Calculated properties

SrRh3As2 [#74] by r²SCAN, from the Fermi surface => average plasma frequency 2.47 eV
Ba2Ni2Cu [#164] by r²SCAN, from the Fermi surface => average plasma frequency 3.03 eV
Ba2Al [C2/m] by r²SCAN, from the Fermi surface => average plasma frequency 1.84 eV
YNiGe2 [#63] by r²SCAN, from the Fermi surface => average plasma frequency 4.50 eV
Mo5Ge3 [#140] by r²SCAN, from the Fermi surface => average plasma frequency 3.11 eV
Li4In4Sn [#139] by r²SCAN+rVV10, from the Fermi surface => average plasma frequency 5.99 eV
tetragonal GeP [I4mm] by r²SCAN, from the Fermi surface => average plasma frequency 8.18 eV
Au2Cd3 [#164] by r²SCAN+rVV10, from the Fermi surface => average plasma frequency 7.42 eV
Ba3BiN4 [#71] by r²SCAN, from the Fermi surface => average plasma frequency 2.05 eV
Li2Pt3Ge [#166] by r²SCAN, from the Fermi surface => average plasma frequency 4.12 eV